{"formula": "Y2Fe14B", "sg": "P42/mnm", "measured": "ordered moment = 2.44 μB (for Fe, 20 K, 4c site, neutron diffraction)", "xc": "B3LYP", "Y spin magnetic moment ms [μ_B]": 0.45, "Fe spin magnetic moment ms [μ_B]": 3.08, "B spin magnetic moment ms [μ_B]": 0.30}